Calculated properties

We ran r2SCAN+rVV10 on NbLiCs2S4 in P-1 and found that its energy above the convex hull is 0.0 meV per atom, its cohesion energy is 4.26 eV atom⁻¹ and its mass density is 3.37 g/cc.
Experimentally, Ca2Mg(AsO4)2(H2O)2 (talmessite, P-1) has a density of 3.57 g/cm³ (measured specific gravity). When Ca2Mg(AsO4)2·2H2O in P21/c is calculated with r²SCAN, the energy above the convex hull is 0.0 meV per atom, the cohesion energy is 4.61 eV atom⁻¹ and the mass density is 3.47 g/cc.